First-principles data

Task: estimate the r2SCAN+D3(BJ) result for stibnite Sb₂S₃ (Pnma) ((100)-plane biaxial strain: +1.5%, cell clamped out of plane).
Answer: electron effective mass 0.42 mₑ

Q: What does SevenNet-l3i5 (machine-learned potential) give for CdSn₄Te₅ (I4)?
A: The volume is 32 Å³/atom.

Q: What does r²SCAN give for YSc₂NiCu₂Al₃ (Amm2)?
A: The lightness (L*) is 77, the CIELAB red-green coordinate a* is 2, the CIELAB b* is -1 and the CIELAB chroma C* is 2.

Task: estimate the r2SCAN shifted to the HSE06 gap result for Pr2RhNpO8 (P-1).
Answer: long-wavelength limit of the optical refractive index n∞ 2.33, electronic contribution to the dielectric constant 5.42, index of refraction n for 589 nm light 2.25, long-wavelength birefringence 0.334, birefringence at 589 nm 0.621 and threshold energy for direct absorption of 1 per micrometer 1.69 eV

Q: What does r2SCAN with HSE06 band edges give for a Li-for-Ca substitution (LiCa) in Ca₅Ge₃O₁₁ (P1̄) (Wyckoff site 2i, x = 0.07, y = 0.45, z = 0.75)?
A: The photoluminescence linewidth at 300 K for recombination of a conduction-band electron with the defect in charge state 0 is 0.70 eV.

Task: estimate the r2SCAN+rVV10 result for Fm-3m NbN(100) on I41/amd WB(001).
Answer: W_sep 3.95 J/m², d_min (film–substrate) 2.44 Å and Φ(NbN) − Φ(WB) -1.37 eV

Task: estimate the HSE06 result for the (010) surface of In2Te5(I) (Cc) (ending in Te over Te and Te, from the bulk band edges).
Answer: surface ionisation energy 5.4 eV

Task: estimate the r²SCAN result for a (100)-oriented rock-salt YSe surface (Fm3̄m) (top layer YSe, then YSe).
Answer: tensile surface stress τ averaged over in-plane directions 2.5 N/m

Task: estimate the HSE06 result for BaPd₂S₃ (P4₁2₁2).
Answer: theoretical E_gap 1.8 eV

Q: What does r²SCAN give for ZnPtPd₂ (P4/mmm) (remark: doubtful)?
A: The Fermi-surface average of vF is 3.692 10⁵ m/s.

Q: What does r²SCAN give for Cu₂CdSiTeSe₃ (Cm)?
A: The elastic constant C46 is -0.8 GPa.

Task: estimate the r2SCAN with spin–orbit coupling result for conduction electrons in MgSnAsP (I2₁2₁2₁).
Answer: S (300 K, doping 1e+18 cm⁻³) -241 μV/K, S (300 K, doping 1e+19 cm⁻³) -88 μV/K and S (300 K, doping 1e+20 cm⁻³) -70 μV/K

Task: estimate the r2SCAN+rVV10 with HSE06 band edges result for P-4m2 AlGaAs2(100) [zincblende (110)] on P-1 Nb2Se9(010).
Answer: valence band step from Nb₂Se₉ to AlGaAs₂ 0.22 eV and conduction band step from Nb₂Se₉ to AlGaAs₂ 0.48 eV

Q: What does r²SCAN give for RhPt6Al (P4/mmm)?
A: The DOS at EF with SOC is 1.08 per eV per atom and the E_coh with spin-orbit coupling is 5.30 eV per atom.

Task: estimate the r2SCAN+rVV10 result for LuIr₂(110) (Fd3̄m) on top of W(110) (Im3̄m).
Answer: W_sep 5.36 J/m², d_min (film–substrate) 2.42 Å and Φ(LuIr₂) − Φ(W) -0.458 eV

Q: What does r2SCAN+rVV10 with HSE06 band edges give for a S monovacancy (VS) in BaSrGeS₄ (P2₁/m) (Wyckoff position 4f (0.5, 0.01, 0.25), growth conditions most favorable for the defect) (remark: further charges may be stable; By its imaginary polar vibration the perfect crystal would distort at 0 K, and these numbers are for the undistorted form)?
A: The formation energy E_f of the defect with charge +2 for a Fermi level at the top of the valence band is -1.21 eV, the formation energy E_f of the defect with charge +1 for a Fermi level at the top of the valence band is 0.21 eV and the formation energy E_f of the defect with charge 0 for a Fermi level at the top of the valence band is 1.12 eV.

Q: What does r2SCAN+rVV10 give for R-3c AlF3(01-12) on Fm-3m TiC(100) (remark: this method missed its lab check)?
A: The static relative permittivity of the film normal to the interface is 4.86.

Task: estimate the GW (G₀W₀@PBEsol) result for YIn₅AlN₇ (R3m) ((0001)-plane biaxial strain: +2%).
Answer: theoretical direct band gap 1.013 eV

Q: What does r²SCAN give for Sr₃Nb₂As₄ (C2/c)?
A: The crystal density is 4.97 g/cm³, the formation energy with respect to competing phases is 159 meV atom⁻¹, the cohesive energy per atom is 4.25 eV per atom and the DOS at the Fermi level is 0.31 per eV per atom.

Task: estimate the r²SCAN result for Mg₂NiPd₉ (P4/mmm).
Answer: saturation magnetisation μ_0M_s 0.15 T

Task: estimate the r2SCAN+U result for Ag2CoScF7 (Imma).
Answer: energy above hull (E_hull) 19 meV atom⁻¹ and crystal density 4.88 g/cm³

Task: estimate the r2SCAN+rVV10 result for Rh(001) on SrO(110) (rock salt structure) (remark: this method failed a lab check: a work of adhesion's change between two substrates).
Answer: W_sep 1.74 J/m², Wad (capped at 2γ_metal) 1.74 J/m² and Young–Dupré contact angle 116 °

Q: What does HSE06 give for C₇H₅FO₂ (P2₁/c)?
A: The theoretical minimum direct band gap is 4.48 eV and the theoretical band-gap energy (incl. SOC) is 4.34 eV.

Q: What does r²SCAN give for WMo (Cmmm)?
A: The DOS at EF is 0.46 per eV per atom.

Task: estimate the r²SCAN result for a neutral Nb monovacancy (VNb) (site 3 of 5) in Nb₈As₃P₅ (Cmm2) (32 atoms per supercell).
Answer: average outward displacement of the defect's nearest neighbors 0.006 Å and largest host-atom relaxation distance 0.059 Å

Task: estimate the r²SCAN result for BaFe₂H₆ (P6/mmm).
Answer: volume 10 Å³/atom

Q: What does r²SCAN give for the 99Ru Mössbauer spectrum of HfRuRhGa (F4̄3m)?
A: The isomer shift (IS) at the Ru site relative to Ru metal is -0.50 mm/s and the quadrupolar coupling constant at the Ru nucleus is 0.00 mm/s.

Task: estimate the r2SCAN+rVV10 with HSE06 band edges result for ZrGeO₄(001) (I4₁/a) deposited on GeO₂(101̄1) (P3₁21).
Answer: valence band step from GeO₂ to ZrGeO₄ -0.0771 eV and conduction band step from GeO₂ to ZrGeO₄ 0.313 eV

Q: What does r²SCAN give for Ag₂Ga₃Al₃ (C2/m)?
A: The bandwidth of hyperbolic dispersion is 0.00 eV and the avg. Im ε_inter for λ from 800 to 2500 nm is 76.

Q: What does OFR2 give for Ti₄TaIr₃ (I4/mmm) (remark: doubtful: it includes the strain energy of another functional's geometry)?
A: The formation energy is -0.7 eV per atom.

Q: What does r²SCAN give for KNa3Pa4O12 (Im-3)?
A: The average Bader volume per K atom is 17.2 Å3, the average Bader volume per Na atom is 9.0 Å3, the average Bader volume per Pa atom is 15.8 Å3 and the average Bader volume per O atom is 16.0 Å3.

Task: estimate the r²SCAN result for Zr₆CoGa₂H₁₀ (P6̄2c).
Answer: average net Bader charge per Zr atom 1.48 e, average net Bader charge per Co atom -0.11 e, average net Bader charge per Ga atom -1.13 e and average net Bader charge per H atom -0.65 e